DFT results

Calculations on Ta₃GeC₂ (#194) with DFT-r2SCAN yield a strain at the best match to 4H-SiC(0001) that keeps its symmetry of 2.2 %, a smallest cell that fits 4H-SiC(0001) within 2% of 107 Å², a strain at the best simple match to 4H-SiC(0001) that keeps its symmetry of 2.2 % and a strain at the best simple match to 4H-SiC(0001) of 2.2 %.
Calculations on Mg₂SnGeP₄ (#82) with DFT-HSE06 yield a volume of 23 Å³ per atom.
With DFT-r2SCAN, we obtain for CaLaNiPd (Amm2) a volume of 23 Å³ per atom.
Calculations on Ba₆Sr₂Ni (#225) with DFT-r2SCAN yield a field gradient Vzz (Sr) of 0.00 ×10²¹ V/m² and a field gradient Vzz (Ni) of 0.00 ×10²¹ V/m².
With Meep, on r2SCAN, we obtain for CsCl-type MnZn (gap: HSE06, wavelength: 365, period: 100, width: 30, height: 200) a wire-grid extinction ratio at 365 nm of 59.6 dB and a wire-grid transmittance at 365 nm of 54 %.
With rSCAN, we obtain for Ba₃GeS₄ (#123) a volume of 30 Å³ per atom.
Calculations on cubic ZnGa₂O₄(100) on a cubic LaP(100) substrate with r2SCAN+rVV10 yield a shortest distance across of 2.23 Å and an interface dipole of 2.24 eV.
Calculations on Ag21Hg3Si7BO32 (R3) with DFT-r2SCAN yield a density of 7.08 g/cm³, a cohesive energy of 4.17 eV/atom and a states at Fermi level of 0.32 per eV per atom.
Calculations on Li₄WO₅ (#2) with DFT-r2SCAN yield a hole mass (at 46° from the normal to the bc plane) of 2.5 m_e, a hole mass (at 44° from the normal to the bc plane) of 4.2 m_e and a hole mass (at 37° from the normal to the ab plane) of 8.1 m_e.
With r2SCAN+rVV10, we obtain for InCrTe₂ (#166) a mean Bader basin volume (In) of 24.3 Å³, a mean Bader basin volume (Cr) of 13.5 Å³ and a mean Bader basin volume (Te) of 34.5 Å³.
With r2SCAN+U, we obtain for Li₂TiV₃O₈ (#166) a net magnetic moment of 0.4 μB per atom.
Calculations on Ba₂CuAl (#160) with r2SCAN+rVV10 yield a magnetisation of 0.043 T and a spin polarisation at Fermi level of 25 %.
With r2SCAN+rVV10, we obtain for RbK4Br5 (I4/mmm) a field gradient Vzz (Rb) of 0.99 ×10²¹ V/m², a field gradient's asymmetry (Rb) of 0.00, a quadrupole coupling size (Rb) of 3.20 MHz and a highest NQR line (Rb) of 1.60 MHz.
With r2SCAN+rVV10, we obtain for RhSbSe₄ (#12) a mean on site force constant (Rh) of 256 N/m, a mean on site force constant (Sb) of 183 N/m and a mean on site force constant (Se) of 128 N/m.
Calculations on a missing tellurium atom (V(Te)) in RhTe₆I₃ (#167) with r2SCAN+rVV10 with HSE06 band edges (remark: further charges may be stable) yield a zero phonon line (electron capture at charge +1) of 0.78 eV, a relaxation energy (electron capture at charge +1) of 0.17 eV, a mean phonon energy (electron capture at charge +1) of 13 meV, a lower bound on the Huang Rhys factor (electron capture at charge +1) of 13.3, a classical barrier to nonradiative capture (electron capture at charge +1) of 0.54 eV and an emission peak if radiative (electron capture at charge +1) of 0.61 eV.
With DFT-HSE06, we obtain for a neutral yttrium-on-scandium antisite (Y(Sc)) (site 2 of 2) in Y₃Sc₂In₂N₇ (#160) (supercell size: 42 atoms, reference: pure elements) (remark: doubtful: it includes the strain energy of another functional's geometry) a formation energy of 0.2 eV.